At the harmonic phonons (r2SCAN+U, with PBEsol+U's Born charges) level, TiO (space group P63/mmc) shows a phonon heat capacity at 298 K in the harmonic approximation (r2SCAN+U) of 39.0 J/(mol K) and a harmonic CV per unit volume at 298 K from r2SCAN with a Hubbard U correction of 3.25 MJ/(m³·K). In experiments on TiO (α), the heat capacity is 9.55 cal/(mol K) (298 K).

According to r2SCAN+U, harmonic, at constant volume, cubic bismuth titanate (Bi₄Ti₃O₁₂) (space group I4̄3d, No. 220) has a phonon heat capacity at 298 K in the harmonic approximation (r2SCAN+U) of 372 J/(mol K).

According to r2SCAN+U, harmonic, at constant volume, triclinic TiV₂O₇ (space group P1, No. 1) has a phonon heat capacity at 298 K in the harmonic approximation (r2SCAN+U) of 181 J/(mol K).

At the r2SCAN+U, harmonic, at constant volume level, orthorhombic Sr₂BiVO₆ (space group Cmc2₁, No. 36) shows a phonon heat capacity at 298 K in the harmonic approximation (r2SCAN+U) of 199 J/(mol K).

At the r2SCAN+U, harmonic, at constant volume level, monoclinic sodium cuprate(III) (NaCuO₂) (space group C2/m, No. 12) shows a phonon heat capacity at 298 K in the harmonic approximation (r2SCAN+U) of 77.6 J/(mol K).

At the r2SCAN+U+rVV10, harmonic, at constant volume level, Ga2MoO6 (space group P42/mnm) shows a phonon heat capacity at 298 K in the harmonic approximation (r2SCAN+U) of 165.6 J/(mol K).

According to harmonic phonons (r2SCAN+U, with PBEsol+U's Born charges), 2H-silver ferrite (AgFeO2) has a phonon heat capacity at 298 K in the harmonic approximation (r2SCAN+U) of 80.8 J/(mol K).

At the r2SCAN+U, harmonic, at constant volume level, triclinic aluminum vanadate (AlVO₄) (space group P1̄, No. 2) (element: V) shows a phonon heat capacity at 298 K in the harmonic approximation (r2SCAN+U) of 101.4 J/(mol K).

According to r2SCAN+U, harmonic, at constant volume, tetragonal Pt₂TiO₆ (space group P4₂/mnm, No. 136) has a phonon heat capacity at 298 K in the harmonic approximation (r2SCAN+U) of 159.3 J/(mol K).

According to r2SCAN+U, harmonic, at constant volume, monoclinic AlWO₄ (space group C2/m, No. 12) has a phonon heat capacity at 298 K in the harmonic approximation (r2SCAN+U) of 102.0 J/(mol K).

At the r2SCAN+U, harmonic, at constant volume level, orthorhombic lithium metatitanate (Li₂TiO₃) (space group Fddd, No. 70) shows a phonon heat capacity at 298 K in the harmonic approximation (r2SCAN+U) of 111.0 J/(mol K). Experimentally, Li2TiO3 (C2/c) has a heat capacity of 109.65 J/(mol K) (298 K).

According to r2SCAN+U, harmonic, at constant volume, Li4WO5 (space group P-1) has a phonon heat capacity at 298 K in the harmonic approximation (r2SCAN+U) of 184 J/(mol K).

According to r2SCAN+U, harmonic, at constant volume, rhombohedral Li₄CrV₃O₈ (space group R3̄m, No. 166) has a phonon heat capacity at 298 K in the harmonic approximation (r2SCAN+U) of 299 J/(mol K).

At the r2SCAN+U, harmonic, at constant volume level, orthorhombic chromium dioxide (CrO₂) (space group Pbcn, No. 60) shows a phonon heat capacity at 298 K in the harmonic approximation (r2SCAN+U) of 54.0 J/(mol K).

At the r2SCAN+U, harmonic, at constant volume level, orthorhombic potassium cuprate(III) (KCuO₂) (space group Pmmm, No. 47) shows a phonon heat capacity at 298 K in the harmonic approximation (r2SCAN+U) of 79.2 J/(mol K).

According to r2SCAN+U, harmonic, at constant volume, tetragonal Li₄MoO₅ (space group I4, No. 79) has a phonon heat capacity at 298 K in the harmonic approximation (r2SCAN+U) of 184 J/(mol K).

At the r2SCAN+U, harmonic, at constant volume level, tetragonal Ni₄(PO₄)₃ (space group I4̄2d, No. 122) shows a phonon heat capacity at 298 K in the harmonic approximation (r2SCAN+U) of 317 J/(mol K).

At the harmonic phonons (r2SCAN+U, with PBEsol+U's Born charges) level, hexagonal lithium vanadium oxyfluoride (Li₂VO₂F) (space group P6₃/mmc, No. 194) shows a phonon heat capacity at 298 K in the harmonic approximation (r2SCAN+U) of 109.8 J/(mol K) and a harmonic CV per unit volume at 298 K from r2SCAN with a Hubbard U correction of 3.75 MJ/(m³·K).

At the r2SCAN+U, harmonic, at constant volume level, α-silver metavanadate (AgVO3) shows a phonon heat capacity at 298 K in the harmonic approximation (r2SCAN+U) of 96.5 J/(mol K).

At the r2SCAN+U, harmonic, at constant volume level, cubic NdCu₃Al₄O₁₂ (space group Im3̄, No. 204) shows a phonon heat capacity at 298 K in the harmonic approximation (r2SCAN+U) of 346 J/(mol K).

At the r2SCAN+U, harmonic, at constant volume level, monoclinic La₂MgNiO₆ (space group C2/m, No. 12) shows a phonon heat capacity at 298 K in the harmonic approximation (r2SCAN+U) of 193 J/(mol K).